Calculations on Ti3RhN (Cmcm) with DFT (r2SCAN) yield a bulk modulus of 201 GPa.